compound  space group  theory  remark  result
CdFeRh4Al2  P4/mmm  N12  -  unit cell volume (Z = 1) 111.7 Å³; volume per atom 13.96 Å³
NdTbCu2O2Se2  P4mm  r2SCAN meta-GGA  -  conventional cell volume (Z = 1) 135.8 Å³
TaMoAu2  Cmmm  GGA-PBEsol  -  unit cell volume (Z = 2) 130.9 Å³; volume per atom 16.36 Å³
ScO3  Cmcm  SG4  -  conventional cell volume 155.3 Å³; number of formula units Z 4
Te2AsPSe  C2/m  SCAN+rVV10  -  cell volume V 509.7 Å³; number of atoms in the cell 20; volume per atom 25.49 Å³
Ba3Bi4I2  I4/mmm  r2SCAN+rVV10  -  volume of the unit cell (18 atoms) 707.0 Å³
CsKTe3  Cmc21  vdW-DF-cx  -  unit cell volume 812.5 Å³; number of atoms in the cell 20
stillwellite-type BaBPO5  -  r2SCAN meta-GGA  -  volume of the unit cell 308.6 Å³; number of atoms in the cell 24
NiAs-type TiS  -  HISS  -  unit cell volume 57.14 Å³; number of atoms in the cell 4
ordered Cd0.25Hg0.75Te  R3m  Stillinger-Weber (force field)  -  cell volume V (hexagonal axes, 24 atoms) 810.5 Å³
AgCuBr6  P312  GGA-PBEsol  -  cell volume V 193.0 Å³; number of atoms in the cell 8; volume per atom 24.12 Å³
AsCl2Br  P1  HSE06+D3  -  unit cell volume 145.3 Å³; number of atoms in the cell 4
K2TaNbO6  I4mm  MACE-MPA-0 (machine-learned potential)  -  volume of the conventional unit cell 267.6 Å³; number of formula units Z 2
ordered In0.5Al0.5S  I-42d  DFT-LDA  doubtful: it relaxed to a cell whose proportions differ from the given one's by over 8%  conventional cell volume 361.2 Å³; number of atoms in the cell 16; volume per atom 22.57 Å³
SrPd2Ga3  P6/mmm  GGA-PBEsol  -  unit-cell volume (Z = 1) 109.4 Å³
Au2CdGeS3Se  Cm  r2SCAN meta-GGA  -  cell volume V 381.4 Å³; number of atoms in the cell 16
Nb8CuNi3Ga12  R-3m  BEEF-vdW  -  volume of the conventional unit cell (hexagonal axes, 72 atoms) 1083 Å³; volume per atom 15.05 Å³
LiHfRhSi  F-43m  TM  -  unit cell volume (Z = 4) 225.9 Å³; volume per atom 14.12 Å³
fcc Pd  -  GGA-PBE  -  unit cell volume (4 atoms) 61.50 Å³
PtPd2Ge4  R-3m  HISS  -  unit cell volume (hexagonal axes, 21 atoms) 361.2 Å³; volume per atom 17.20 Å³
Na2TaNbO6  Amm2  MACE-MPA-0 (machine-learned potential)  -  unit cell volume (20 atoms) 257.6 Å³; volume per atom 12.88 Å³
Na2O  P4_2/mnm  PBEsol+D3(BJ)  -  unit cell volume (6 atoms) 95.63 Å³; volume per atom 15.94 Å³
alpha-MoO3  Pnma  rev-vdW-DF2  -  cell volume V (Z = 4) 204.3 Å³
Sn  P6_3/mmc  GGA-PBEsol  -  unit cell volume (8 atoms) 278.7 Å³; volume per atom 34.84 Å³
LuAuBe  P6_3/mmc  r2SCAN meta-GGA  -  unit cell volume 107.2 Å³; number of atoms in the cell 6
pyrite-type PbO2  -  MACE-MPA-0 (machine-learned potential)  -  unit-cell volume (12 atoms) 163.0 Å³
scheelite ZrGeO4  -  SevenNet-0 (machine-learned potential)  -  unit-cell volume (Z = 4) 260.3 Å³
corundum (Al2O3)  -  BLYP  -  conventional cell volume (hexagonal axes) 267.0 Å³; number of formula units Z 6
K2(N3)I  P4/mbm  r2SCAN meta-GGA  -  unit cell volume 284.8 Å³; number of atoms in the cell 12
Ba4MnCuSi6  Fmm2  SevenNet-0 (machine-learned potential)  not the ground state  cell volume V 1240 Å³; number of atoms in the cell 48; volume per atom 25.83 Å³
PbTiO2Se  P4/mmm  MACE-MPA-0+D3(BJ) (machine-learned potential)  -  unit cell volume (Z = 1) 80.89 Å³; volume per atom 16.18 Å³
CdZn5Te6  P3m1  GGA-PBEsol  -  unit cell volume (Z = 1) 346.9 Å³